DFT results

PBEsol+DMFT gives FeCoSe3 (Cmc2_1) a Sommerfeld coefficient γ of 10.285 mJ/(mol K²).
r²SCAN+U gives FeGeMoO6 (P42nm) a phonon entropy Sph(50 K) of 4.5 J/(mol K), a phonon entropy Sph(100 K) of 24.3 J/(mol K), a phonon entropy Sph(200 K) of 83.7 J/(mol K), a phonon entropy Sph(298 K) of 141.3 J/(mol K), a phonon entropy Sph(600 K) of 271.8 J/(mol K) and a phonon entropy Sph(1000 K) of 380.7 J/(mol K).
DFT (r2SCAN) gives Ca5V3O12F (calcium fluorovanadate) (P-1) a phonon entropy Sph(50 K) of 29 J/(mol K), a phonon entropy Sph(100 K) of 113 J/(mol K), a phonon entropy Sph(200 K) of 294 J/(mol K), a phonon entropy Sph(298 K) of 439 J/(mol K), a phonon entropy Sph(600 K) of 750 J/(mol K) and a phonon entropy Sph(1000 K) of 1004 J/(mol K).
PBEsol+DMFT predicts that Fe3Sn2 (R-3m) (at 4.5 GPa) has a Sommerfeld coefficient γ of 105.85 mJ/(mol K²).
DFT (r2SCAN) gives Cu3TaSe3S (R3m) a phonon entropy Sph(50 K) of 36.8 J/(mol K), a phonon entropy Sph(100 K) of 103.2 J/(mol K), a phonon entropy Sph(200 K) of 209.6 J/(mol K), a phonon entropy Sph(298 K) of 282.4 J/(mol K), a phonon entropy Sph(600 K) of 416.8 J/(mol K) and a phonon entropy Sph(1000 K) of 517.6 J/(mol K).
DFT (r2SCAN) gives ordered Zr0.5Ti0.5In (P4/mmm) an energy above the ground-state hull of 26 meV atom⁻¹, a crystal binding energy relative to isolated atoms of 4.13 eV per atom, an electronic density of states at the Fermi level N(EF) of 0.51 per eV per atom, a band value of the electronic specific heat coefficient of 2.40 mJ/(mol K²) and a mass density of 7.40 g cm⁻³.
DFT (r2SCAN) gives Sr2SnN2 (Cmce) an energy above the ground-state hull of 5 meV atom⁻¹, a crystal binding energy relative to isolated atoms of 3.99 eV per atom, an electronic density of states at the Fermi level N(EF) of 0.05 per eV per atom, a band value of the electronic specific heat coefficient of 0.55 mJ/(mol K²), a mass density of 5.30 g cm⁻³ and an E_form (SOC) of -0.706 eV per atom.
r²SCAN+rVV10 predicts that Zn0.73Si0.27O1.27 glass (remark: a learned potential made the glass) has a S_vib at T = 300 K of 2.48 k_B per atom and a ZPE of 73.8 meV atom⁻¹.
r²SCAN+rVV10 predicts that InAsS4 (I-4) has a phonon entropy Sph(50 K) of 27.0 J/(mol K), a phonon entropy Sph(100 K) of 69.6 J/(mol K), a phonon entropy Sph(200 K) of 138.6 J/(mol K), a phonon entropy Sph(298 K) of 189.6 J/(mol K), a phonon entropy Sph(600 K) of 287.4 J/(mol K) and a phonon entropy Sph(1000 K) of 362.4 J/(mol K).
PBEsol+DMFT gives a (10-10)-oriented film of Sc2Co3Al (about 9 Å thick (on the ordered crystal's own axes), with Ir for the outermost Co) a Sommerfeld coefficient γ of 20.904 mJ/(mol K²).
PBEsol, harmonic gives LiTiO2 (I41/amd) an upper bound over lower bound of the lowest phononic bandgap from DFT-PBEsol (taken as 1 without a gap) of 1.06, a ZPE (PBEsol) of 72.8 meV atom⁻¹, a phonon entropy at 298 K calculated with the PBEsol functional of 56.8 J/(mol K) and a harmonic volumetric specific heat at 298 K calculated with PBEsol of 3.62 MJ/(m³·K).
DFT (r2SCAN) gives BaGa3Ge (I4mm) an energy above the ground-state hull of 38 meV atom⁻¹, a crystal binding energy relative to isolated atoms of 3.35 eV per atom, an electronic density of states at the Fermi level N(EF) of 0.20 per eV per atom, a band value of the electronic specific heat coefficient of 2.30 mJ/(mol K²) and a mass density of 6.14 g cm⁻³.
r²SCAN+rVV10 predicts that C22H12MnO8 (P-1) has a phonon entropy Sph(50 K) of 39 J/(mol K), a phonon entropy Sph(100 K) of 120 J/(mol K), a phonon entropy Sph(200 K) of 275 J/(mol K), a phonon entropy Sph(298 K) of 421 J/(mol K), a phonon entropy Sph(600 K) of 813 J/(mol K) and a phonon entropy Sph(1000 K) of 1213 J/(mol K).
DFT (PBEsol) predicts that PbSiO4 (C2221) has an average linear thermal expansion coefficient at 300 K of 34.23 ppm/K, a macroscopic Grüneisen parameter at 300 K of 0.701, a heat capacity at 300 K under constant pressure of 109.08 J/(mol K) and an absolute entropy at 298.15 K of 131.58 J/(mol K).
PBEsol+DMFT predicts that Co2Ag2Cu3(001) surface (C2/m) (11.8 Å film) has a Sommerfeld coefficient γ of 144.55 mJ/(mol K²).
r²SCAN+rVV10, harmonic predicts that Sc2Hf3GaSb3 (P63/mcm) (element: Sb) has a r2SCAN ratio of the top to the bottom of the first phonon gap (1 if gapless) of 1, a r2SCAN ZPE of 28.0 meV atom⁻¹, a vibrational contribution to the entropy at 298 K using the r²SCAN functional of 323.1 J/(mol K), an average vibrational frequency of Sb (r2SCAN) of 136 cm⁻¹, an antimony mean force constant ⟨F⟩ calculated with r2SCAN of 145 N/m and a square root of the one-axis MSD of antimony atoms at 0 K calculated with the r²SCAN functional of 0.0339 Å.
DFT (r2SCAN) gives Ca2(BO3)Cl (P2_1/c) a phonon entropy Sph(50 K) of 7.7 J/(mol K), a phonon entropy Sph(100 K) of 34.3 J/(mol K), a phonon entropy Sph(200 K) of 92.4 J/(mol K), a phonon entropy Sph(298 K) of 139.3 J/(mol K), a phonon entropy Sph(600 K) of 238.7 J/(mol K) and a phonon entropy Sph(1000 K) of 321.3 J/(mol K).
DFT (r2SCAN) predicts that Ni4PdAlP (P4/mmm) has an energy above the ground-state hull of 0.0 meV atom⁻¹, a crystal binding energy relative to isolated atoms of 4.81 eV per atom, an electronic density of states at the Fermi level N(EF) of 0.16 per eV per atom, a band value of the electronic specific heat coefficient of 2.59 mJ/(mol K²) and a mass density of 7.97 g cm⁻³.
r²SCAN+rVV10 predicts that TiNbSe4 (P2/m) has an energy above the ground-state hull of 28 meV atom⁻¹, a crystal binding energy relative to isolated atoms of 4.88 eV per atom, an electronic density of states at the Fermi level N(EF) of 0.42 per eV per atom, a band value of the electronic specific heat coefficient of 5.94 mJ/(mol K²) and a mass density of 5.73 g cm⁻³.
r²SCAN with the coupling to phonons gives D023-ZrGa3 an electronic heat capacity coefficient calculated with r2SCAN, after any correction for spin-orbit interaction of 2.52 mJ/(mol K²). In the lab, ZrGa3 (tetragonal, I4/mmm) shows a Sommerfeld coefficient of 2.5 mJ/(mol K²).
PBEsol+DMFT gives PtPdNi2(11-20) surface (R-3m) (4.0 Å film) a Sommerfeld coefficient γ of 78.84 mJ/(mol K²).
DFT (r2SCAN) predicts that Ta5Mo (P2/m) has an energy above the ground-state hull of 38 meV atom⁻¹, a crystal binding energy relative to isolated atoms of 7.62 eV per atom, an electronic density of states at the Fermi level N(EF) of 1.00 per eV per atom, a band value of the electronic specific heat coefficient of 14.16 mJ/(mol K²), a mass density of 15.74 g cm⁻³ and an E_form (SOC) of -0.051 eV per atom.
DFT (r2SCAN) gives CrMn2GeC (I4/mcm) an energy above the ground-state hull of 60 meV atom⁻¹, a crystal binding energy relative to isolated atoms of 4.34 eV per atom, an electronic density of states at the Fermi level N(EF) of 0.52 per eV per atom, a band value of the electronic specific heat coefficient of 6.20 mJ/(mol K²) and a mass density of 6.90 g cm⁻³.
DFT (r2SCAN) gives Mn4PuS8 (R-3m) an energy above the ground-state hull of 53 meV atom⁻¹, a crystal binding energy relative to isolated atoms of 4.14 eV per atom, an electronic density of states at the Fermi level N(EF) of 0.46 per eV per atom, a band value of the electronic specific heat coefficient of 14.0 mJ/(mol K²), a mass density of 4.27 g cm⁻³ and an E_form (SOC) of -1.072 eV per atom.